First-principles data

When B2 AgY is calculated with r²SCAN, the resistivity temperature coefficient α at 300 K is 0.34 % per K, the electrical resistivity at 77 K is 3.9 micro-ohm cm, the electrical resistivity ρ at 300 K of a 8 nm wire oriented along the most favourable of the three axes is 27 micro-ohm cm, the current-weighted electron mean free path at 300 K is 7.1 nm, the Drude relaxation time at 300 K is 10 fs and the electronic thermal conductivity LσT at 300 K (Wiedemann–Franz) is 40 W/m-K.
When the Sc4Nd3CaTe8(10-11) surface (P63mc, hexagonal) is calculated with r²SCAN, the surface energy per unit area is 0.68 J m-2.
We ran r²SCAN on Ga2Sr2Si (C2/m, monoclinic) and found that its Vzz at the Si nucleus is -1.92 ×10²¹ V/m² and its ηQ(Si) is 0.05.
We ran r²SCAN on AlAu4Cu3 (I4/mmm, tetragonal) and found that its DOS at the Fermi level is 0.28 per eV per atom.
When 61.8SiO2-25.8SrO-12.4P2O5 glass (mol%) is calculated with r²SCAN with HSE06's shift (remark: a learned potential made the glass), the calculated optical band gap (Tauc) is 6.900 eV and the n at 633 nm is 1.547.
When AuCu4Pd (F-43m, cubic) is calculated with r²SCAN, the number of 4d electrons per palladium atom in filled states is 9.5, the band center ε_4d − EF of occupied Pd states is -2.51 eV, the number of 3d electrons per copper atom in filled states is 9.8, the band center ε_3d − EF of occupied Cu states is -2.84 eV, the number of 5d electrons per gold atom in filled states is 9.7 and the band center ε_5d − EF of occupied Au states is -4.59 eV.
When CrCaF5 (P21/c, monoclinic) is calculated with r²SCAN+U (remark: without LO-TO splitting), the maximum zone-center phonon frequency (no LO-TO splitting) is 664 1/cm.
We ran HSE06+SOC on n-type conduction in TiCuNaS3 (Pnma, orthorhombic) and found that its thermoelectric power (TEP) at 600 K with doping of 1e+18 per cubic centimetre is -680 uV/K, its thermoelectric power (TEP) at 600 K with doping of 1e+19 per cubic centimetre is -483 uV/K, its thermoelectric power (TEP) at 600 K with doping of 1e+20 per cubic centimetre is -284 uV/K and its thermoelectric power (TEP) at 600 K with doping of 1e+21 per cubic centimetre is -92 uV/K.
We ran r²SCAN+DMFT at 600 K with a fixed double counting on LaFeGa4Ge2 (P4/mmm) (double counting: fixed, bands: r2scan, kelvin: 600) and found that its minimum of the magnetic-ion character at the VBM and at the CBM (DMFT, 0 if gapless or if the gap is set by a wide band) is 0.00 %.
We ran r²SCAN+rVV10 on Sn6Te5Se (C2/m, monoclinic) and found that its calculated band gap with SOC is 0.08 eV.
When ZnNi5Fe4 (Pmmm, orthorhombic) is calculated with r²SCAN, the formation enthalpy is -0.11 eV atom⁻¹.
When PtV2Si2 (Immm, orthorhombic) (cell parameters taken from V2NiSi2) is calculated with r²SCAN (remark: without LO-TO splitting), the maximum zone-center phonon frequency (no LO-TO splitting) is 690 1/cm.
When Ir2Zn2Ga (P4/mbm) is calculated with optPBE-vdW, the near-Fermi-level density of states (DOS, window half-width ≈ 0.4 eV) is 0.288 states/eV per atom.
We ran r²SCAN on Sn3Zr5C (P63/mcm, hexagonal) and found that its plasma frequency is 2.63 eV, its Fermi velocity vF (rms) is 2.82 ×10⁵ m/s, its bulk resistivity × electron mean free path is 21.7 ×10⁻¹⁶ Ω m², its minimum plasma frequency is 2.17 eV, its maximum plasma frequency is 3.37 eV and its ρ × λ (best axis) is 13.3 ×10⁻¹⁶ Ω m².
We ran r²SCAN on Al2NiTi3O (Fd-3m, cubic) and found that its average Bader volume per Ti atom is 11.2 Å^3, its average Bader volume per Ni atom is 23.8 Å^3, its average Bader volume per Al atom is 11.6 Å^3 and its average Bader volume per O atom is 10.0 Å^3.
We ran r²SCAN on Bi7AlGa6 (R3m, rhombohedral) (cell parameters taken from Ga6AlSb7) and found that its mean nearest-neighbour (NN) spacing is 2.658 Å and its average distance from the Bi site to its 4 nearest neighbors is 2.659 Å.
We ran the RPA on formation and cohesion (on r²SCAN's orbitals) on Ti4InN3 (P63/mmc, hexagonal) and found that its cohesive energy E_coh from ACFDT-RPA is 5.84 eV atom⁻¹.
We ran HSE06+SOC on hole carriers in Cd2HgTe3 (Cc, monoclinic) and found that its thermoelectric power (TEP) at 600 K with doping of 1e+18 per cubic centimetre is 543 uV/K, its thermoelectric power (TEP) at 600 K with doping of 1e+19 per cubic centimetre is 347 uV/K, its thermoelectric power (TEP) at 600 K with doping of 1e+20 per cubic centimetre is 166 uV/K and its thermoelectric power (TEP) at 600 K with doping of 1e+21 per cubic centimetre is 53 uV/K.
When strontium substituting for silver (Sr_Ag) in InAgS2 (R-3m, rhombohedral) is calculated with HSE06, the (+1/0) level relative to the valence band maximum is 0.90 eV and the (+1/0) level's depth below the conduction band minimum is 0.01 eV.
When laffittite (HgAgAsS3) is calculated with r²SCAN, the elastic tensor component C46 is -6.2 GPa.
When MgCa3Li6P2N8 (P1, triclinic) is calculated with r²SCAN+U ΔSCF, scaled to measurement, the estimated lowest 4f→5d absorption energy of Ce³⁺ is 1.73 eV.
When NiSi2 (Cmce) is calculated with r²SCAN, the Fermi-level DOS projected onto Ni 3d orbitals (per eV per Ni atom) is 0.36 and the Fermi-level DOS projected onto Si 3p orbitals (per eV per Si atom) is 0.16.
We ran r²SCAN on Ti2Ca5N6 (C2/c, monoclinic) and found that its electron DOS effective mass is 0.91 m₀, its effective DOS Nc (T = 300 K) is 2.2e+19 cm^-3, its energy separation to the next conduction band is 0.06 eV, its hole effective mass is 3.3 m₀, its hole density-of-states effective mass is 6.1 m₀ and its VB effective density of states at 300 K is 3.8e+20 cm^-3.
When Sc2SbP (P63/mmc) is calculated with r²SCAN, the Vzz at the Sc nucleus is -0.84 ×10²¹ V/m², the ηQ(Sc) is 0.00, the magnitude of the Sc quadrupole coupling constant is 4.49 MHz, the highest pure quadrupole resonance frequency of scandium is 0.963 MHz, the Vzz at the Sb nucleus is -5.22 ×10²¹ V/m² and the ηQ(Sb) is 0.00.